First-principles data

1T-platinum disulfide; HSE06+D3(BJ); unit cell volume 50.91 Å³; number of atoms in the cell 3; volume per atom 16.97 Å³
K3TeH (Pm-3m); PET-MAD-S 1.6 (machine-learned potential); unit cell volume 149.7 Å³; number of formula units Z 1
BaPd2Ge (R-3m); BEEF-vdW; unit cell volume (hexagonal axes) 292.4 Å³; number of formula units Z 3
SiGe3Te4I4 (P1); rVV10 (remark: doubtful: it relaxed to a cell whose proportions differ from the given one's by over 8%); unit cell volume (12 atoms) 440.8 Å³
NbWV4 (F-43m); PBEsol; unit cell volume (Z = 4) 342.4 Å³
ZrTi3N4 (R-3m); r2SCAN; unit cell volume (hexagonal axes, 24 atoms) 242.9 Å³
ScCrS3 (P6322); r2SCAN; unit cell volume (Z = 2) 191.5 Å³
Cd3GaSb3 (Pna21); r2SCAN+rVV10; unit cell volume 832.7 Å³; number of atoms in the cell 28